Simulation summary

When MnNi3F8 [P2/m] is calculated with LAK (remark: another spin order may be lower), the net magnetic moment per f.u. is 3.0 Bohr magnetons. We ran r2SCAN+rVV10 on NdRhO3 [P2_1/m, monoclinic] (remark: 4f moments left out) and found that its net magnetic moment per f.u. is 0.00 Bohr magnetons. When Ti5Nb3 [Pmm2, orthorhombic] is calculated with r²SCAN, the net magnetic moment per f.u. is 0.00 Bohr magnetons. When LuMn2S4 [Fd-3m, cubic] is calculated with r²SCAN, the net magnetic moment per f.u. is 9.00 Bohr magnetons. When Ir10Au16Be14Zn4Al [I4/m, tetragonal] is calculated with r²SCAN, the net magnetic moment per f.u. is 0.00 Bohr magnetons. When Fe3AlSi2 [P6/mmm, hexagonal] is calculated with r²SCAN (remark: other calculations of this phase find no net moment), the net magnetic moment per f.u. is 4.74 Bohr magnetons. We ran GGA-PBEsol on Pb2FeSe2Te [P3m1] (remark: another spin order may be lower) and found that its net magnetic moment per f.u. is 3.79 Bohr magnetons. We ran r2SCAN+D4 on Ho(NO3)3 [P2_1/c, monoclinic] (remark: 4f moments left out) and found that its net magnetic moment per f.u. is 0.00 Bohr magnetons. When Li2BaSiSe4 [I-42m, tetragonal] is calculated with r2SCAN+rVV10, the net magnetic moment per f.u. is 0.00 Bohr magnetons. We ran LDA on CaCo2B2N [I4/mmm, tetragonal] (remark: other calculations of this phase find no net moment) and found that its net magnetic moment per f.u. is 0.57 Bohr magnetons. When HgCrO4 [P2_1/c, monoclinic] is calculated with r²SCAN, the net magnetic moment per f.u. is 0.00 Bohr magnetons. When In2Si2O7 [C2/m, monoclinic] is calculated with r2SCANh, the net magnetic moment per f.u. is 0.00 Bohr magnetons.